{"formula": "orthorhombic Ti6Mn3Al2Tl", "sg": "Cmmm", "xc": "PBEsol", "unit cell volume (24 atoms) [Å³]": 355.3}
{"formula": "Hf2SnO5", "sg": "Pca21", "xc": "r2SCAN", "unit cell volume (32 atoms) [Å³]": 420.5}
{"formula": "trigonal VTi2S2Se4", "sg": "P3m1", "xc": "rev-vdW-DF2", "unit cell volume (Z = 1) [Å³]": 185.8}
{"formula": "rhombohedral Nb4GaC2", "sg": "R-3m", "xc": "HSEsol", "unit cell volume (hexagonal axes, Z = 3) [Å³]": 292.9}
{"formula": "tetragonal WPt3", "sg": "I4/mmm", "xc": "r2SCAN", "cell volume V (Z = 2) [Å³]": 121.5, "volume per atom [Å³]": 15.19}
{"formula": "trigonal BeCN2", "sg": "P-3c1", "xc": "r2SCAN", "unit cell volume [Å³]": 560.2, "number of atoms in the cell": 48}
{"formula": "Cs2PdF3Cl", "sg": "Amm2", "xc": "HISS", "unit cell volume [Å³]": 375.9, "number of formula units Z": 2}
{"formula": "orthorhombic TaWMo4RhIr", "sg": "Pmm2", "xc": "r2SCAN", "unit-cell volume [Å³]": 124.7, "number of formula units Z": 1}
{"formula": "monoclinic YHf2Zr3N6", "sg": "C2/m", "xc": "PBEsol", "unit cell volume (Z = 2) [Å³]": 287.9}
{"formula": "KTl4CuS3", "sg": "Cm", "xc": "r2SCAN+rVV10", "conventional cell volume [Å³]": 518.4, "number of formula units Z": 2, "volume per atom [Å³]": 28.80}
{"formula": "Li3Co3Ga4", "sg": "P-3", "xc": "r2SCAN", "conventional cell volume [Å³]": 305.2, "number of atoms in the cell": 20}
{"formula": "chalcopyrite CuGaSe2", "xc": "RPBE", "unit cell volume (16 atoms) [Å³]": 376.2, "volume per atom [Å³]": 23.51}
{"formula": "orthorhombic SnGeSi2O8", "sg": "Cmmm", "xc": "rigid-ion Morse (force field)", "volume of the conventional unit cell [Å³]": 226.9, "number of atoms in the cell": 24}
{"formula": "vasilite (Pd16S7)", "xc": "r2SCAN", "unit-cell volume [Å³]": 726.3, "number of formula units Z": 2, "volume per atom [Å³]": 15.79}
{"formula": "tetragonal Bi2ScAlO6", "sg": "P4/mmm", "xc": "PBEsol", "volume of the unit cell (Z = 1) [Å³]": 118.0}
{"formula": "orthorhombic LaAsS", "sg": "Pnma", "xc": "r2SCANh", "volume of the conventional unit cell [Å³]": 581.0, "number of atoms in the cell": 24}
{"formula": "rhombohedral Cd2ScN", "sg": "R-3m", "xc": "r2SCAN+D3(BJ)", "unit cell volume (hexagonal axes) [Å³]": 218.3, "number of atoms in the cell": 12}
{"formula": "tetragonal BeCdGe2P4", "sg": "I-4", "xc": "r2SCAN", "unit-cell volume [Å³]": 318.1, "number of atoms in the cell": 16, "volume per atom [Å³]": 19.88}
{"formula": "rhombohedral Na2ClBr", "sg": "R-3m", "xc": "SevenNet-0 (machine-learned potential)", "volume of the unit cell (hexagonal axes) [Å³]": 302.5, "number of formula units Z": 3, "volume per atom [Å³]": 25.21}
{"formula": "monoclinic Mg3Zn2O5", "sg": "C2/m", "xc": "LDA", "volume of the conventional unit cell [Å³]": 183.6, "number of atoms in the cell": 20}
{"formula": "Rb9I7", "sg": "Fm-3m", "xc": "r2SCAN+rVV10", "unit cell volume [Å³]": 3376, "number of atoms in the cell": 64, "volume per atom [Å³]": 52.75}
{"formula": "rhombohedral SiNF7", "sg": "R3m", "xc": "HSE06+D3", "unit cell volume (hexagonal axes, Z = 3) [Å³]": 495.2}
{"formula": "orthorhombic Cs2Pb2O3", "sg": "Cmcm", "xc": "HSE06", "unit-cell volume (28 atoms) [Å³]": 777.6}
{"formula": "trigonal ZrTi2N3", "sg": "P-3m1", "xc": "PBEsol", "conventional cell volume (6 atoms) [Å³]": 60.86, "volume per atom [Å³]": 10.14}
{"formula": "orthorhombic Sc2YN3", "sg": "Immm", "xc": "PBE", "cell volume V (12 atoms) [Å³]": 151.6, "volume per atom [Å³]": 12.63}
{"formula": "rocksalt RbH", "sg": "Fm-3m", "xc": "PBEsol+D3(BJ)", "conventional cell volume [Å³]": 193.9, "number of formula units Z": 4}
{"formula": "HfNi6Sn", "sg": "P4/mmm", "xc": "HSE06", "unit cell volume [Å³]": 100.4, "number of formula units Z": 1, "volume per atom [Å³]": 12.55}
{"formula": "trigonal Pb4Zn4Se7Te", "sg": "P3m1", "xc": "r2SCAN", "cell volume [Å³]": 484.9, "number of atoms in the cell": 16}
{"formula": "trigonal K2SnSb2Se6", "sg": "P-3", "xc": "r2SCAN+rVV10", "unit cell volume [Å³]": 333.2, "number of formula units Z": 1}
{"formula": "Co2V2O7", "sg": "Fdd2", "xc": "r2SCAN+U", "cell volume [Å³]": 1138, "number of formula units Z": 8}
{"formula": "cubic Ca2RuH6", "sg": "Fm-3m", "xc": "HSE06", "volume of the conventional unit cell (36 atoms) [Å³]": 370.9, "volume per atom [Å³]": 10.30}
{"formula": "monoclinic Na3BiZn2O6", "sg": "C2/m", "xc": "r2SCAN", "unit-cell volume (Z = 2) [Å³]": 277.7}